Simulation summary

1. Al3Te2 (space group #166): MACE-MPA-0 (machine-learned potential) Hill shear modulus 22.02 GPa, Young's modulus (Voigt–Reuss–Hill average) 56.14 GPa, c11 71.23 GPa, c12 19.86 GPa, c13 29.44 GPa, c33 74.97 GPa
2. fluorite-type F2Mg: PET-OMAD-S (machine-learned potential) Hill shear modulus 35.96 GPa, Young's modulus (Voigt–Reuss–Hill average) 97.45 GPa, c11 274.9 GPa, c12 30.40 GPa, c44 10.58 GPa, Poisson's ratio νH in the Hill approximation 0.355; vs expt.: F2Mg (P42/mnm): shear modulus 53.9 GPa, Young's modulus 140 GPa (single crystal), Poisson's ratio 0.27
3. CGe4Pb4Sn (space group #119): SevenNet-l3i5 (machine-learned potential) Hill shear modulus 10.64 GPa, Young's modulus (Voigt–Reuss–Hill average) 29.81 GPa, c11 68.25 GPa, c12 43.24 GPa, c13 42.13 GPa, c33 62.20 GPa
4. As4Cd2SiSn (space group #82): PET-OMAD-S (machine-learned potential) Hill shear modulus 25.83 GPa, Young's modulus (Voigt–Reuss–Hill average) 67.53 GPa, Γ-point frequency of the computational cell's topmost phonon branch 365.3 cm^-1, mixing energy relative to CdSiAs2 and CdSnAs2 in the I-42d structure 2.295 meV/atom, Poisson's ratio νH in the Hill approximation 0.307, polycrystalline P-wave velocity 4.148 km/s